Computed values

Q: What does GGA-PBEsol give for Ga3P2Sb (space group I-4m2, No. 119)?
A: The lowest Γ-point phonon frequency excluding acoustic modes (imaginary reported as negative) is 60.32 cm⁻¹, the orientation-averaged linear thermal expansion coefficient αL(300 K) is 5.820 10⁻⁶/K, the Grüneisen coefficient at a temperature of 300 K is 0.741, the Cp (300 K) is 136.38 J/(mol K) and the S(298.15 K) is 184.08 J/(mol K).

Task: estimate the GGA-PBEsol result for silver (Ag) (space group Fm-3m, No. 225).
Answer: orientation-averaged linear thermal expansion coefficient αL(300 K) 16.37 10⁻⁶/K, Grüneisen coefficient at a temperature of 300 K 2.443, Cp (300 K) 25.28 J/(mol K) and S(298.15 K) 41.02 J/(mol K)
In the lab, it shows a linear thermal expansion coefficient of 19.6 10⁻⁶/K (cold worked), a Grüneisen parameter of 2.4 (300 K, nominal value), a heat capacity of 25.3 J/(mol K) (fcc, 298 K) and a standard entropy of 10.21 cal/(mol K) (298 K, third-law calorimetry).